Computed values

## half-Heusler ZrPtSn, temperature: 300
PBEsol results
lattice thermal conductivity in its best direction at 300 K by the Boltzmann equation in PBEsol: 16.88 W/(m K)
mean lattice thermal conductivity with one isotope of each element at 300 K by the Boltzmann equation in PBEsol: 17.70 W/(m K)
share of the heat-carrying phonons' scattering that is by four-phonon collisions at 300 K by the Boltzmann equation in PBEsol: 4.9 %
free path beyond which half of the heat is carried at 300 K by the Boltzmann equation in PBEsol: 65.6 nm
lattice thermal conductivity along a at 300 K by the Boltzmann equation in PBEsol: 16.88 W/(m K)
lattice thermal conductivity along b at 300 K by the Boltzmann equation in PBEsol: 16.88 W/(m K)